Calculated properties

formula, symmetry, system, theory, result
Fr2AgAmI6, #225, -, r2SCAN+rVV10, closest Ag–I contact distance 2.97 Å; closest Am–I contact distance 3.07 Å; closest Fr–I contact distance 4.27 Å
Nb2Ru3Ge2, R3m, "(01-15) surface, ending in Nb over Ru and Ge", r2SCAN, vacuum work function 3.83 eV